According to r2SCAN+rVV10, Bi2OCl2F2 (C2/m) has a unit cell volume of 501.8 Å³ and a number of atoms in the cell of 28.

At the PET-MAD-S 1.6 (machine-learned potential) level, LiPdIn2 (Fm-3m) shows a unit cell volume (Z = 4) of 282.1 Å³ and a volume per atom of 17.63 Å³.

According to PBEsol, SrCaF4 (P4/mmm) has a unit cell volume of 87.47 Å³, a number of formula units Z of 1 and a volume per atom of 14.58 Å³.

According to PBE, Ga3P2Sb (P3m1) has a unit cell volume of 144.6 Å³, a number of formula units Z of 1 and a volume per atom of 24.11 Å³.

At the r2SCAN level, Mg4Cd2N (I4_1/amd) shows a unit cell volume (28 atoms) of 495.0 Å³ and a volume per atom of 17.68 Å³.

According to PET-OMat-S (machine-learned potential), Sr2MgTe3 (P-3m1) has a unit cell volume (6 atoms) of 203.8 Å³ and a volume per atom of 33.97 Å³.

At the r2SCAN+U level, VBrCl2 (P-1) shows a unit cell volume of 209.4 Å³ and a number of atoms in the cell of 8.

At the HSEsol level, Ga6P3SbAs2 (Cm) shows a unit cell volume (24 atoms) of 526.3 Å³.

At the r2SCAN level, La6TeO12 (R-3) shows a unit cell volume (hexagonal axes) of 921.7 Å³, a number of atoms in the cell of 57 and a volume per atom of 16.17 Å³.

At the r2SCAN+rVV10 level, PtSiSb2 (Pmn21) shows a unit cell volume (Z = 20) of 1815 Å³.

According to r2SCAN+rVV10, Hg2Sb3Br (C2/c) has a unit cell volume (Z = 4) of 751.7 Å³ and a volume per atom of 31.32 Å³.

At the r2SCAN level, ZrNiCu2 (Pnma) shows a unit cell volume of 450.2 Å³ and a number of formula units Z of 8.

At the LDA level, SnCdSe2 (Pmmn) shows a unit cell volume of 213.7 Å³ and a number of formula units Z of 2.

At the r2SCAN+rVV10 level, Gd(C2O4)Cl·3H2O (P21/c) shows a unit cell volume of 707.2 Å³ and a number of atoms in the cell of 68.

At the PBE+D3(BJ) level, MoReS3Se (Pm) shows a unit cell volume (Z = 1) of 106.1 Å³.

At the r2SCAN+rVV10 level, KCu2Te2 (Pnnm) shows a unit cell volume (Z = 2) of 292.5 Å³.

At the r2SCAN level, Fr2PdF6 (Fm-3m) shows a unit cell volume (36 atoms) of 772.7 Å³.

According to PBEsol, stannite-type copper zinc germanium selenide has a unit cell volume of 343.3 Å³ and a number of formula units Z of 2.

At the PBE level, TeMoO6 (P4/mmm) shows a unit cell volume of 118.0 Å³ and a number of formula units Z of 1.

At the PET-OMat-S (machine-learned potential) level, RuMn (Pm-3m) shows a unit cell volume of 26.82 Å³ and a number of formula units Z of 1.

According to PBEsol, Zr2Pt6B (Fm-3m) has a unit cell volume of 552.3 Å³ and a number of formula units Z of 4.

According to r2SCAN, KV2P2 (I4/mmm) has a unit cell volume of 209.5 Å³ and a number of formula units Z of 2.

At the r2SCAN level, ordered Cs0.75Li0.25Au (Pmmn) shows a unit cell volume (16 atoms) of 594.7 Å³.

According to HSE06, LiSrP (P4/nmm) has a unit cell volume (Z = 2) of 129.6 Å³.